DFT-r2SCAN predicts that NaAuGe (Imm2) has a lightness in the CIE L*a*b* color space of 75, a colour parameter a* of 2, a yellowness (b*) of -5 and a colour coordinate C* (CIELAB) of 6.
DFT-r2SCAN gives strontium gallium germanide (SrGa2Ge) (Pnma) a lightness in the CIE L*a*b* color space of 81, a colour parameter a* of -1, a yellowness (b*) of 4 and a colour coordinate C* (CIELAB) of 4.
DFT-r2SCAN gives Nb2Pd9Pt intermetallic (P4/mmm) a lightness in the CIE L*a*b* color space of 84, a colour parameter a* of 0.00, a yellowness (b*) of 0.00 and a colour coordinate C* (CIELAB) of 0.00.
DFT-r2SCAN gives SrAg2Al (Pnma) a lightness in the CIE L*a*b* color space of 84, a colour parameter a* of -3, a yellowness (b*) of 0.00 and a colour coordinate C* (CIELAB) of 3.